Simulation summary

When MgMn2F6 (P42/mnm) is calculated with r2SCAN+U, the max. phonon frequency is 538 1/cm, the highest zone-center longitudinal optical phonon frequency is 538 1/cm, the arithmetic mean of the phonon frequencies is 268 1/cm, the equivalent Debye temperature for the first phonon frequency moment is 515 K, the width of the widest forbidden frequency range between phonon bands is 0 1/cm and the ZPE is 49.9 meV per atom.
We ran r2SCAN+rVV10 on Cs4SiTe4 (P-43n) and found that its max. phonon frequency is 351 1/cm, its arithmetic mean of the phonon frequencies is 94 1/cm, its equivalent Debye temperature for the first phonon frequency moment is 180 K, its width of the widest forbidden frequency range between phonon bands is 176 1/cm, its ZPE is 17.4 meV per atom and its specific heat cv at 298 K is 0.203 J g⁻¹ K⁻¹.
We ran r2SCAN meta-GGA on TiMnRhGe (F-43m) and found that its max. phonon frequency is 353 1/cm, its highest zone-center longitudinal optical phonon frequency is 343 1/cm, its arithmetic mean of the phonon frequencies is 218 1/cm, its equivalent Debye temperature for the first phonon frequency moment is 418 K, its width of the widest forbidden frequency range between phonon bands is 0 1/cm and its ZPE is 40.5 meV per atom.
When K2CoO2 (P21/c) is calculated with r2SCAN+U, the max. phonon frequency is 745 1/cm, the highest zone-center longitudinal optical phonon frequency is 745 1/cm, the arithmetic mean of the phonon frequencies is 229 1/cm, the equivalent Debye temperature for the first phonon frequency moment is 440 K, the width of the widest forbidden frequency range between phonon bands is 95 1/cm and the ZPE is 42.6 meV per atom.
We ran r2SCAN meta-GGA on Li8IrO6 (R-3) (remark: has imaginary modes; may be too low, without LO-TO splitting) and found that its max. phonon frequency is 695 1/cm.